Calculated properties

Ni4GeSi3 in Pm | PBE | cell volume (8 atoms): 100.8 Å³
Tl3DyBi2Se6 in C2/m | r²SCAN+rVV10 | unit cell volume: 700.3 Å³ | number of atoms in the cell: 24 | volume per atom: 29.18 Å³
Cd4S3Se in Pmn21 | PET-OMat-S (machine-learned potential) | unit cell volume: 433.0 Å³ | number of formula units Z: 2
trigonal InYAl<sub>2</sub>N<sub>4</sub> in P3m1, trigonal | PET-MAD-S 1.6 (machine-learned potential) | unit cell volume: 108.2 Å³ | number of formula units Z: 1
rhombohedral Y<sub>2</sub>Ni<sub>2</sub>Ir<sub>5</sub> in R-3m, rhombohedral | r2SCAN | cell volume (hexagonal axes): 884.0 Å³ | number of atoms in the cell: 54
tetragonal Y<sub>2</sub>SnS in I4<sub>1</sub>/amd, tetragonal | vdW-DF2 | cell volume V: 443.8 Å³ | number of atoms in the cell: 16
trigonal ZnHfN<sub>2</sub> in P3m1, trigonal | r2SCAN | unit cell volume: 47.98 Å³ | number of atoms in the cell: 4
cubic MnCu<sub>4</sub>In in F-43m, cubic | LDA | unit cell volume: 308.2 Å³ | number of formula units Z: 4
orthorhombic BaAg<sub>2</sub>SiSe<sub>2</sub>Te<sub>2</sub> in Fmm2, orthorhombic | PET-OMAD-S (machine-learned potential) | unit-cell volume (Z = 4): 897.4 Å³ | volume per atom: 28.04 Å³
PtTa2Te5Se in Cm | rVV10 | volume of the unit cell (18 atoms): 499.3 Å³ | volume per atom: 27.74 Å³
tetragonal YbFe<sub>4</sub>Ge<sub>2</sub> in P4<sub>2</sub>/mnm, tetragonal | PBEsol | conventional cell volume (14 atoms): 188.3 Å³
tetragonal AgCuInGaTe<sub>4</sub> in I-4, tetragonal | r²SCAN+rVV10 | unit-cell volume (16 atoms): 479.4 Å³